Computed values

Compound, Symmetry, Method, net magnetic moment μ [μB per atom]
Sc2CuSi3, No. 191, r²SCAN, 0.0